According to HSE06+D3, a nanosheet of alpha-MgCl$_2$ [R$\bar{3}$m, No. 166] (2 ML) has a cleavage energy E$_{cl}$ of 0.16 J/m².
According to DFT-r2SCAN, CoRh$_2$Ir$_8$ [C2/m, No. 12] has a 11 component of the elastic stiffness tensor in Voigt notation of 631 GPa, a 12 component of the elastic stiffness tensor in Voigt notation of 233 GPa, a 13 component of the elastic stiffness tensor in Voigt notation of 160 GPa, a 22 component of the elastic stiffness tensor in Voigt notation of 547 GPa, a 23 component of the elastic stiffness tensor in Voigt notation of 235 GPa and a 33 component of the elastic stiffness tensor in Voigt notation of 628 GPa.
At the r2SCAN+rVV10 level, a (001)-oriented ordered InAs$_{0.25}$P$_{0.75}$ surface [Amm2, No. 38] (terminated by a half-occupied layer of In, with AsP beneath, from the bulk band edges) shows a conduction band minimum below the vacuum level of 4.06 eV.
At the r2SCAN+rVV10 shifted to the HSE06 gap level, triclinic Cl10Gd6Ru [P-1] shows a computed blueshift of the absorption onset from the bandgap of 0.05 eV, a direct optical absorption onset E$_{onset}$ at 10 μm⁻¹ of 1.57 eV, a direct absorption coefficient at 589 nm of 8.6 per μm and a photovoltaic efficiency limit of a 0.5 μm film from direct optical transitions of 21.9 %.
According to HSE06+BSE, NaCdPSe$_4$ [I$\bar{4}$, No. 82] has an exciton binding energy (lowest direct state) of 0.889 eV.
At the r2SCAN+U level, InVF$_6$ [P$\bar{3}$1c, No. 163] shows a conduction-band effective mass of 31.00 m_0.
At the DFT-r2SCAN level, NbPdAl [I4mm] shows an average volume per atom of 15.5 Å3/atom.
According to DFT-HSE06, Ca$_2$HgAs$_2$ [Cmc2$_1$, No. 36] has a computed minimum direct energy gap of 0.93 eV, a computed E$_g$^SOC of 0.88 eV and a computed lowest direct bandgap including spin-orbit interaction of 0.88 eV.